DFT results

Crystal  Symmetry  System  Functional  Remark  Result
Ba2BiTe4  C2/m, #12  -  r2SCAN+rVV10  -  interband ε2 (3 eV) 7.0; interband ε2 (5 eV) 7.2
Y2BiIrO8  Cmmm, #65  -  r2SCAN meta-GGA  -  rms displacement along one axis at 298 K (Y) 0.072 Å; rms displacement along one axis at 298 K (Bi) 0.066 Å; rms displacement along one axis at 298 K (Ir) 0.054 Å; rms displacement along one axis at 298 K (O) 0.089 Å
tetragonal LuVO4(100) covered by orthorhombic KAs(001)  -  -  r2SCAN+rVV10 with HSE06 band edges  -  valence offset (film less substrate) 3.80 eV; conduction offset (film less substrate) 0.722 eV
HfNiRu2B  P4/mmm, #123  -  r2SCAN meta-GGA  -  bulk modulus 241 GPa
La4N2Se3  C2/c, #15  Va(N)  r2SCAN+rVV10 with HSE06 band edges  further charges may be stable  unpaired electrons (charge +3) 0.00; unpaired electrons (charge +2) 1; unpaired electrons (charge +1) 0.00
BaAgPdF6  P1, #1  -  r2SCAN meta-GGA  -  field gradient Vzz (Ag) 1.20 ×10²¹ V/m²; field gradient's asymmetry (Ag) 0.79; field gradient Vzz (Ba) 3.86 ×10²¹ V/m²; field gradient's asymmetry (Ba) 0.52; quadrupole coupling size (Ba) 22.0 MHz; highest NQR line (Ba) 11.5 MHz
Rb2NaCoH6  Fm-3m, #225  -  r2SCAN shifted to the HSE06 gap  -  onset of direct absorption at 10 per μm 5.56 eV; direct absorption at 589 nm 0.00 per μm; efficiency of an ideal solar cell 0.5 μm thick by direct absorption 0.0 %
CaWF5  C2/c  -  r2SCAN+U and HSE06  -  highest polar longitudinal frequency 625 cm-1
Sr2Ga2Bi  Cmmm, #65  +3% biaxial strain in (001), no Poisson relaxation  r2SCAN meta-GGA  -  density of states within about 0.2 eV of the Fermi level 0.528 states/eV per atom; mean in-plane stress, positive in tension 2.618 GPa
NaLaAuP  F-43m, #216  -  SCAN  -  volume 23 Å³/atom
CoPd7Pt  Imm2, #44  -  DFT (PBEsol)  -  mean distance from Pd to its 12 nearest neighbours 2.723 Å
Ca4PbTi3O12  P21/c, #14  -  DFT (PBEsol)  -  shear modulus 80 GPa; Young's modulus 205 GPa